Simulation summary

| crystal | space group | case | functional | remark | result |
|---|---|---|---|---|---|
| Au$_4$Al$_2$Sn | No. 166 | - | r2SCAN meta-GGA | - | DOS at the Fermi level 0.25 per eV per atom |
| Ba$_2$SrIn$_2$As$_4$ | No. 12 | at 600 K | r2SCAN+rVV10 | - | lattice thermal conductivity along the a axis 0.71 W m-1 K-1; lattice thermal conductivity along the b axis 1.2 W m-1 K-1; lattice thermal conductivity along the c axis 0.66 W m-1 K-1 |
| ordered Cs$_{0.5}$Rb$_{0.5}$S | No. 62 | - | r2SCAN+rVV10 | - | hole effective mass along b 1.5 m_e; effective hole mass along the crystallographic c axis 5.3 m_e; a-axis hole effective mass 12 m_e |
| Nb12In3Sb | Pmmm | - | r2SCAN meta-GGA | - | net magnetization 0.1 μ_B/atom |
| La$_2$Pt$_5$Al$_3$ | No. 72 | - | r2SCAN meta-GGA | - | R at λ = 450 nm 45 %; R at λ = 550 nm 49 %; R at λ = 633 nm 57 %; R at λ = 650 nm 57 % |
| CoPt3O6 | Cmmm | - | r2SCAN+U and PBEsol+U | - | ε(0) 17 |
| GdY$_3$Ti$_4$O$_{12}$ | No. 6 | - | DFT (PBEsol) | not the ground state | cell volume per atom 11 Å^3/atom |
| CaCuScTe3 | P21/m | holes | HSE06+SOC | - | Seebeck coefficient (1e+18 cm⁻³ doping, 900 K) 216 uV/K; Seebeck coefficient (1e+19 cm⁻³ doping, 900 K) 395 uV/K; Seebeck coefficient (1e+20 cm⁻³ doping, 900 K) 221 uV/K; Seebeck coefficient (1e+21 cm⁻³ doping, 900 K) 67 uV/K |
| InZn$_2$ | No. 166 | - | HSE12s | - | cell volume per atom 22 Å^3/atom |
| YClF$_2$ | No. 63 | - | HSE06+D3 | - | net magnetization 0.0 μ_B/atom |
| W$_3$O$_8$ | No. 55 | - | r2SCAN meta-GGA | - | shear elastic modulus 100 GPa; modulus of elasticity in tension 259 GPa |
| Mg$_8$IrGe$_2$ | No. 12 | - | r2SCAN meta-GGA | - | ε$_2$ at 3 eV excluding the intraband (Drude) term 19; ε$_2$ at 5 eV excluding the intraband (Drude) term 4.8 |